Calculated properties

According to HSEsol, KCdInSb2 [I-4m2] has a total spin moment per formula unit of 0.00 μB.

According to r²SCAN, CsAgF6 [P42/mcm] has a magnetic moment of 0.00 μB per formula unit.

According to r²SCAN, Y8RuAg2 [C2/m] has a net magnetic moment of 0.46 μB/formula unit.

According to r²SCAN, NiRb3Ge2O7 [C2/c, monoclinic] (remark: another spin order may be lower) has a magnetic moment of 3.0 μB per formula unit.

At the r²SCAN+rVV10 level, RuScSi [P-62m, hexagonal] shows a magnetic moment per formula unit of 0.00 μB.

At the HSEsol level, silver tantalate [R-3c, rhombohedral] shows a magnetic moment of 0.00 μB per formula unit.

According to r²SCAN, Tl4Sb4O13 [F-43m, cubic] (remark: the magnetic order is undecided) has a magnetic moment of 2.00 μB per formula unit.

According to AM05, CrRh6Ru [P4/mmm] (remark: other calculations of this phase find no net moment) has a net magnetic moment of 1.73 μB/formula unit.

At the r²SCAN level, Si2BP [Pna21, orthorhombic] shows a net magnetic moment per formula unit of 0.00 μB.

At the r²SCAN level, HgRu2Ba2As2 [I4/mmm, tetragonal] shows a net moment of 0.00 μB per formula unit.

According to r²SCAN, Nb2V [I4/mmm] has a total magnetic moment of 0.00 μB per formula unit.

At the r²SCAN+D3(BJ) level, SnVS3Se [P3m1] (remark: another spin order may be lower) shows a total spin moment of 1.14 μB per formula unit.

At the r²SCAN+rVV10 level, K4La3UTe8 [R-3m] shows a magnetic moment of 3.00 μB per formula unit.

At the r²SCAN level, NbLi5O4 [P63/mmc, hexagonal] shows a magnetic moment of 0.00 μB per formula unit.

At the r²SCAN level, ZnIrGe [Pnma, orthorhombic] shows a magnetic moment of 0.00 μB per formula unit.

According to GGA-PBEsol, IrZr3Sc3Sb2 [P-62m, hexagonal] has a net magnetic moment of 0.00 μB per formula unit.

At the r²SCAN+SOC level, InFe2Ti [P4/mmm, tetragonal] (remark: doubtful) shows a net magnetic moment of 2.75 μB per formula unit.

According to r²SCAN, YCu2ScTe4 [P2/m] has a magnetic moment of 0.00 μB/formula unit.

According to r²SCAN, Cu2BeSiSe4 [I-42m] has a magnetic moment of 0.00 μB per formula unit.

According to r²SCAN+rVV10, RuTb18Pb8I18 [P-3m1, trigonal] (remark: 4f moments left out; the magnetic order is undecided) has a magnetic moment per formula unit of 0.97 μB.

According to r²SCAN+rVV10, Pa5Sb4 [P63/mcm, hexagonal] (remark: the magnetic order is undecided) has a net moment of 0.00 μB/formula unit.

At the r²SCAN level, ZrCu2Zn [Fm-3m] shows a magnetic moment of 0.00 μB per formula unit.

According to r²SCAN, AlCo3Tc2 [Cmmm, orthorhombic] has a magnetic moment of 7.36 μB/formula unit.

According to WC, FeCeSrBaO6 [F-43m, cubic] has a total magnetic moment of 2.0 μB/formula unit.

At the r²SCAN level, Al9Co2Ba [P6/mmm, hexagonal] shows a total spin moment of 0.00 μB per formula unit.

According to r²SCAN, Mo2InCuO8 [C2/m, monoclinic] has a total magnetic moment per formula unit of 0.00 μB.

According to r²SCAN+rVV10, Ba5Ti3O12 [Cm, monoclinic] has a magnetic moment of 0.00 μB/formula unit.

At the r²SCAN level, RuCa2BaO5 [Immm, orthorhombic] shows a magnetic moment per formula unit of 0.00 μB.

According to r²SCAN+rVV10, Mg10MnBi6Te2 [P3m1] has a total magnetic moment of 0.00 μB/formula unit.

At the r²SCAN+rVV10 level, PuAc2K3Se6 [C2/m, monoclinic] shows a net moment of 5.00 μB/formula unit.

According to r²SCAN, Nb3ScO6 [P-62m, hexagonal] has a net magnetic moment per formula unit of 0.00 μB.

At the GGA-PBE level, MnYSi [P4/nmm, tetragonal] shows a net moment of 1.88 μB per formula unit.